Simulation summary

MnCoPd₃Cu₃ (P4̄m2)
functional: r²SCAN
remark: another spin order may be lower
magnetic moment per formula unit: 7.00 μB

RhTe (R-3m)
functional: r2SCAN+D4
net magnetic moment: 0.00 μB/formula unit

NiFe₄Ti₃O₁₂ (P1̄)
functional: r2SCAN+U
remark: the magnetic order is undecided
magnetic moment per formula unit: 0.00 μB

MnNi₂ (Cm)
functional: GGA-PBEsol
net magnetic moment per f.u.: 0.00 Bohr magnetons

Mg₃NTe₂ (I4/mmm)
functional: r2SCAN+rVV10
net moment: 0.00 μB/formula unit

FrTlMnF₅ (Pmmm)
functional: AK13
total spin moment: 0.00 μB per formula unit

Cu₃ZrO₄ (P1̄)
functional: r²SCAN
remark: the magnetic order is undecided
total magnetic moment: 0.60 μB per formula unit

YFeSi (Pnma)
functional: r²SCAN
total spin moment per formula unit: 0.00 μB

NaCoPO₄ (P2₁)
functional: GGA-PBE
total moment μ_tot: 0.00 μB per formula unit

HfTeO₅ (C2/c)
functional: r2SCAN+rVV10
magnetic moment: 0.00 μB/formula unit

TiGa (I4₁/amd)
functional: r²SCAN
total magnetic moment per formula unit: 0.00 μB

CrMnSbO6 (P42nm)
functional: r²SCAN
total magnetic moment per formula unit: 0.00 μB

CaLaO(BO3) (Pmm2)
functional: r²SCAN
magnetic moment per formula unit: 0.00 μB

VCr₂Si₆ (I4/mmm)
functional: r²SCAN
magnetic moment: 0.00 μB per formula unit

Co₅Si₆ (Immm)
functional: r²SCAN
remark: another spin order may be lower
total spin moment: 3.14 μB per formula unit

Ba₄Fe₃Se₁₀ (P2₁/c)
functional: r2SCAN+rVV10
magnetic moment: 0.00 μB per formula unit